{"formula": "orthorhombic Tl₂ScIO₈", "sg": "Cmmm", "xc": "DFT (r2SCAN)", "ΔEf [eV per atom]": -1.18}
{"formula": "iridarsenite (IrAs2)", "sg": "P21/c", "xc": "OFR2", "ΔEf [eV per atom]": -0.54}
{"formula": "LiFeMo2O8", "sg": "P-1", "xc": "r²SCAN+U", "ΔEf [eV per atom]": -1.97}
{"formula": "monoclinic Ca₂Pb₃O₈", "sg": "C2/m", "xc": "DFT (r2SCAN)", "ΔEf [eV per atom]": -1.71}
{"formula": "orthorhombic TlTiO(PO₄)", "sg": "Pnna", "xc": "DFT (r2SCAN)", "ΔEf [eV per atom]": -2.56}
{"formula": "tetragonal CaIr₂Zn₂B", "sg": "P4/mmm", "xc": "DFT (r2SCAN)", "ΔEf [eV per atom]": -0.52}
{"formula": "monoclinic InSnF₃", "sg": "Cm", "xc": "r²SCAN+rVV10", "ΔEf [eV per atom]": -2.18}
{"formula": "CaCu4P3", "sg": "P4/mmm", "xc": "DFT (r2SCAN)", "ΔEf [eV per atom]": -0.47}